DFT results

indium gallium zinc oxide (InGaZnO$_4$) (P2/m), Li–Li defect pair ($\mathrm{Li_{Zn}}$–$\mathrm{Li_{Zn}}$), an ordered alloy; PBE0; binding energy (positive if they attract) (Li_Zn(-1) + Li_Zn(0) → Li_Zn–Li_Zn(-1)) 0.24 eV; binding energy (positive if they attract) (Li_Zn(-1) + Li_Zn(-1) → Li_Zn–Li_Zn(-2)) -0.40 eV
PbVO3 (Imma); r2SCAN+U; density 6.87 g/cm³; energy above competing phases 15 meV/atom
alpha-platinic oxide (P6$_3$mc), Pt self-interstitial ($\mathrm{Pt_{i}}$); r2SCAN+rVV10 with HSE06 band edges (remark: further charges may be stable); zero phonon line (electron capture at charge +2) 1.99 eV; relaxation energy (electron capture at charge +2) 0.22 eV; mean phonon energy (electron capture at charge +2) 34 meV; classical barrier to nonradiative capture (electron capture at charge +2) 3.49 eV; emission peak if radiative (electron capture at charge +2) 1.77 eV; emission width at 300 K (electron capture at charge +2) 0.27 eV
Sn$_2$GaY$_6$ (P$\bar{6}$2m), neutral Sn vacancy ($\mathrm{V_{Sn}}$), 27-atom cell, from the pure elements; SevenNet-0 (machine-learned potential); defect formation energy 2.57 eV
YSi(010)/Ba$_2$Bi$_2$O$_5$(10$\bar{1}$); r2SCAN+rVV10 with HSE06 band edges (remark: this method failed a lab check: a barrier's change between two metals on one substrate); electron barrier -0.12 eV; hole barrier 2.85 eV
platinum disulphide (PtS$_2$) (R$\bar{3}$m), at 300 K; r2SCAN+rVV10; median free path (heat carriers) 370 nm; median speed (heat carriers) 3.1 km/s; median lifetime (heat carriers) 76 ps
Sn$_3$Sr$_{14}$As$_{12}$ (R3); r2SCAN+rVV10 and r2SCAN; electron Frohlich coupling 1.53; electron polaron binding 32 meV; mean longitudinal polar phonon 21 meV
RuZr$_6$As$_2$ (P$\bar{6}$2m); r²SCAN; states at the Fermi level per eV per atom of its element (Zr 4d) 1.20; states at the Fermi level per eV per atom of its element (Ru 4d) 0.83; states at the Fermi level per eV per atom of its element (As 4s) 0.013; states at the Fermi level per eV per atom of its element (As 4p) 0.10
Ru$_3$Fe (Pmm2); r²SCAN; electrons per atom (filled shells, Fe 3d) 6.6; band centre from the Fermi level (filled shells, Fe 3d) -3.14 eV; electrons per atom (filled shells, Ru 4d) 7.2; band centre from the Fermi level (filled shells, Ru 4d) -3.22 eV
TaZr$_4$N$_4$ (I4/m); r2SCAN+rVV10; net moment 0.00 μB per atom
Be$_2$Cs$_2$O$_3$ (P2$_1$/c); r²SCAN; electron mass (along b) 0.43 m_e; electron mass (at 23° from the normal to the bc plane) 0.47 m_e; electron mass (at 4° from [10−1]) 0.53 m_e
YC$_3$O$_6$H$_3$ (R3m); GGA-PBEsol; static permittivity 7.5
crystalline TaTiN$_2$ on top of HfO$_2$, with 2 interfacial O atoms per nm²; r²SCAN (remark: a learned potential made the glass; this method failed its lab check); effective work function 4.062 eV
ordered Cs$_{0.5}$Li$_{0.5}$FeI$_4$ (P$\bar{3}$); r2SCAN+U+rVV10; hole mass (in the ab plane) 3.4 m_e; hole mass (along c) 2.8 m_e
Bi$_2$Tl (P6/mmm); r2SCAN+rVV10; states at the Fermi level 0.46 per eV per atom
Co$_3$Cu$_3$Te$_2$O$_{12}$ (I2$_1$3); r2SCAN+U; volume 11.0 Å³ per atom